{"compound": "Ag2 Au4 Zn9", "space_group": "P3̄m1, #164", "method": "r²SCAN", "CIELAB lightness": 88, "redness (a*)": 2, "CIELAB yellow-blue coordinate b*": 0.00, "CIELAB chroma": 2}
{"compound": "Ce2 P1 S1", "space_group": "I4₁/amd, #141", "method": "r²SCAN", "CIELAB lightness": 56, "redness (a*)": -1, "CIELAB yellow-blue coordinate b*": -3, "CIELAB chroma": 3}
{"compound": "La6 P1 S2 Te3", "space_group": "C2/m, #12", "method": "r2SCAN+rVV10", "CIELAB lightness": 46, "redness (a*)": -1, "CIELAB yellow-blue coordinate b*": -12, "CIELAB chroma": 12}
{"compound": "rock-salt LaSb", "space_group": "Fm-3m", "method": "r2SCAN+rVV10", "CIELAB lightness": 67, "redness (a*)": -1, "CIELAB yellow-blue coordinate b*": -1, "CIELAB chroma": 2}